Computed values

Crystal, Space group, Method, Result
Hf3GaC, Cmcm, r2SCAN, "rms vibrational amplitude of C in the a direction at 298 K 0.062 Å; C rms displacement from equilibrium along b, ⟨u_b²⟩^(1/2), at 298 K 0.068 Å; rms thermal displacement of C atoms parallel to c at 298 K 0.063 Å"
Sr₅CaSe₆, C2/m, r2SCAN+rVV10, "rms vibrational amplitude of Se in the a direction at 298 K 0.096 Å; Se rms displacement from equilibrium along b, ⟨u_b²⟩^(1/2), at 298 K 0.095 Å; rms thermal displacement of Se atoms parallel to c at 298 K 0.096 Å"
SrMn₂S₄, Fdd2, r2SCAN, "rms vibrational amplitude of Sr in the a direction at 298 K 0.112 Å; Sr rms displacement from equilibrium along b, ⟨u_b²⟩^(1/2), at 298 K 0.107 Å; rms thermal displacement of Sr atoms parallel to c at 298 K 0.119 Å; rms vibrational amplitude of Mn in the a direction at 298 K 0.098 Å; Mn rms displacement from equilibrium along b, ⟨u_b²⟩^(1/2), at 298 K 0.116 Å; rms thermal displacement of Mn atoms parallel to c at 298 K 0.096 Å"